DFT results

## LaSBr (space group P63mc)
r²SCAN+D4 results
total magnetic moment: 0.00 μB per formula unit

## KLaNb4O12 (space group Pccm)
r²SCAN results
total magnetic moment per formula unit: 0.00 Bohr magnetons